At the PBEsol with the coupling to phonons level, Ba3SrSi8 [P-3m1] shows a Sommerfeld coefficient of 11.73 mJ/(mol K²).
According to PBEsol with the coupling to phonons, NbCaN2 [R-3m, rhombohedral] has a Sommerfeld coefficient of 7.85 mJ/(mol K²).